| Formula | Space group | Method | Volume of the conventional unit cell [Å³] | Number of formula units Z |
|---|---|---|---|---|
| Ag2 Hf1 S8 Y2 Zr1 | C2/m | DFT-HSE06 | 660.0 | 2 |